We ran r2SCAN on InO (No. 139) and found that its vibrational free energy (50 K) is 52 meV/atom, its vibrational free energy (100 K) is 49 meV/atom, its vibrational free energy (200 K) is 36 meV/atom, its vibrational free energy (298 K) is 14 meV/atom, its vibrational free energy (600 K) is -91 meV/atom and its vibrational free energy (1000 K) is -288 meV/atom.
When TaO₂ (No. 88) is calculated with r2SCAN, the vibrational free energy (50 K) is 67 meV/atom, the vibrational free energy (100 K) is 65 meV/atom, the vibrational free energy (200 K) is 56 meV/atom, the vibrational free energy (298 K) is 40 meV/atom, the vibrational free energy (600 K) is -47 meV/atom and the vibrational free energy (1000 K) is -216 meV/atom.
When ZnSnSbP (No. 9) is calculated with r²SCAN+rVV10, the vibrational free energy (50 K) is 31 meV/atom, the vibrational free energy (100 K) is 26 meV/atom, the vibrational free energy (200 K) is 5 meV/atom, the vibrational free energy (298 K) is -26 meV/atom, the vibrational free energy (600 K) is -166 meV/atom and the vibrational free energy (1000 K) is -410 meV/atom.
We ran r²SCAN+U on LaCoSeO₆ (No. 149) and found that its vibrational free energy (50 K) is 76 meV/atom, its vibrational free energy (100 K) is 75 meV/atom, its vibrational free energy (200 K) is 67 meV/atom, its vibrational free energy (298 K) is 53 meV/atom, its vibrational free energy (600 K) is -23 meV/atom and its vibrational free energy (1000 K) is -179 meV/atom.
We ran r²SCAN+rVV10 on BiGaAlSe₄ (No. 126) and found that its vibrational free energy (50 K) is 29 meV/atom, its vibrational free energy (100 K) is 24 meV/atom, its vibrational free energy (200 K) is 1 meV/atom, its vibrational free energy (298 K) is -32 meV/atom, its vibrational free energy (600 K) is -178 meV/atom and its vibrational free energy (1000 K) is -430 meV/atom.
When BaIn₂(P₂O₇)₂ (No. 15) is calculated with r2SCAN, the vibrational free energy (50 K) is 90 meV/atom, the vibrational free energy (100 K) is 88 meV/atom, the vibrational free energy (200 K) is 79 meV/atom, the vibrational free energy (298 K) is 64 meV/atom, the vibrational free energy (600 K) is -16 meV/atom and the vibrational free energy (1000 K) is -172 meV/atom.
When CsMnF₄·2H₂O (No. 15) is calculated with r²SCAN+U, the vibrational free energy (50 K) is 139 meV/atom, the vibrational free energy (100 K) is 136 meV/atom, the vibrational free energy (200 K) is 124 meV/atom, the vibrational free energy (298 K) is 106 meV/atom, the vibrational free energy (600 K) is 18 meV/atom and the vibrational free energy (1000 K) is -145 meV/atom.
When ReCl3 (R-3m) is calculated with r²SCAN+rVV10, the vibrational free energy (50 K) is 38 meV/atom, the vibrational free energy (100 K) is 34 meV/atom, the vibrational free energy (200 K) is 17 meV/atom, the vibrational free energy (298 K) is -9 meV/atom, the vibrational free energy (600 K) is -134 meV/atom and the vibrational free energy (1000 K) is -357 meV/atom.
When Ta2PdSe2S4 (C2/m) is calculated with r²SCAN+rVV10, the vibrational free energy (50 K) is 39 meV/atom, the vibrational free energy (100 K) is 36 meV/atom, the vibrational free energy (200 K) is 20 meV/atom, the vibrational free energy (298 K) is -6 meV/atom, the vibrational free energy (600 K) is -127 meV/atom and the vibrational free energy (1000 K) is -346 meV/atom.
When ordered BaTe₀.₂₅S₀.₇₅ (No. 65) is calculated with r²SCAN+rVV10, the vibrational free energy (50 K) is 21 meV/atom, the vibrational free energy (100 K) is 14 meV/atom, the vibrational free energy (200 K) is -13 meV/atom, the vibrational free energy (298 K) is -51 meV/atom, the vibrational free energy (600 K) is -213 meV/atom and the vibrational free energy (1000 K) is -487 meV/atom.
When Fr₃V₂Br₉ (No. 194) is calculated with r²SCAN+U+rVV10, the vibrational free energy (50 K) is 18 meV/atom, the vibrational free energy (100 K) is 9 meV/atom, the vibrational free energy (200 K) is -24 meV/atom, the vibrational free energy (298 K) is -68 meV/atom, the vibrational free energy (600 K) is -247 meV/atom and the vibrational free energy (1000 K) is -544 meV/atom.
We ran r2SCAN on In₂(CN₂)₃ (No. 167) and found that its vibrational free energy (50 K) is 109 meV/atom, its vibrational free energy (100 K) is 108 meV/atom, its vibrational free energy (200 K) is 99 meV/atom, its vibrational free energy (298 K) is 84 meV/atom, its vibrational free energy (600 K) is 6 meV/atom and its vibrational free energy (1000 K) is -145 meV/atom.
We ran r²SCAN+U on AgCoF3 (R-3c) and found that its vibrational free energy (50 K) is 39 meV/atom, its vibrational free energy (100 K) is 35 meV/atom, its vibrational free energy (200 K) is 17 meV/atom, its vibrational free energy (298 K) is -11 meV/atom, its vibrational free energy (600 K) is -138 meV/atom and its vibrational free energy (1000 K) is -365 meV/atom.
When Nb2C (P-3m1) is calculated with r2SCAN, the vibrational free energy (50 K) is 62 meV/atom, the vibrational free energy (100 K) is 61 meV/atom, the vibrational free energy (200 K) is 51 meV/atom, the vibrational free energy (298 K) is 34 meV/atom, the vibrational free energy (600 K) is -55 meV/atom and the vibrational free energy (1000 K) is -230 meV/atom.
We ran r²SCAN+rVV10 on CrSbSe3 (Pnma) and found that its vibrational free energy (50 K) is 28 meV/atom, its vibrational free energy (100 K) is 23 meV/atom, its vibrational free energy (200 K) is 2 meV/atom, its vibrational free energy (298 K) is -31 meV/atom, its vibrational free energy (600 K) is -174 meV/atom and its vibrational free energy (1000 K) is -423 meV/atom.
We ran r2SCAN on YSc₂AlS₆ (No. 146) and found that its vibrational free energy (50 K) is 41 meV/atom, its vibrational free energy (100 K) is 39 meV/atom, its vibrational free energy (200 K) is 25 meV/atom, its vibrational free energy (298 K) is 2 meV/atom, its vibrational free energy (600 K) is -111 meV/atom and its vibrational free energy (1000 K) is -320 meV/atom.